Simulation summary

| crystal | space group | system | functional | remark | result | experiment |
|---|---|---|---|---|---|---|
| Ge7Si25 | P1 | point defect Al_{Ge}, 1a site, fractional coordinates 1.0, 0.99, 0.25, growth limit where the defect forms most readily | r2SCAN with HSE06 band edges | - | E_form (EF at midgap) 0.51 eV | - |
| K2Zr(OH)6 | R-3 | - | HSE06 | - | calculated smallest direct gap 7.15 eV; calculated E_gap with SO coupling 7.05 eV | - |
| Cs2Au2SnS4 | Fddd | - | r2SCAN+rVV10 | - | formation energy from the elements -0.84 eV/atom | - |
| Sr2GeO4 | Ama2 | - | r2SCAN | without LO-TO splitting | ω_max(Γ) 748 cm-1 | - |
| LuCuO2 | R-3m | ε_biax = +2% in the (10-10) plane, all other strains zero | B3PW91 | - | calculated band gap Eg 3.99 eV | - |
| TaCuGa2 | P4/mmm | (101) slab | r2SCAN | - | work function φ 4.33 eV | - |
| Sc3GeN | Cmcm | - | r2SCAN | - | electric field gradient Vzz at Ge 10.9 ×10²¹ V/m²; asymmetry parameter η of the Ge EFG tensor 0.28; Ge NQCC (absolute value) 51.8 MHz; position of the highest-frequency peak in the germanium NQR spectrum 8.58 MHz; electric field gradient Vzz at N -0.65 ×10²¹ V/m²; asymmetry parameter η of the N EFG tensor 0.82 | - |
| Ag on GaAs(001) | - | - | r2SCAN with HSE06 band edges | this method failed a lab check: a barrier's change between two contacts on one III–V crystal; this method failed a lab check: a barrier's change between two nitrides or other such compounds on Si or Ge | φBn 0.771 eV; φBp 0.455 eV | Ag on GaAs: Schottky barrier for electrons = 0.88 eV (n-type), Schottky barrier for holes = 0.63 eV (300 K) |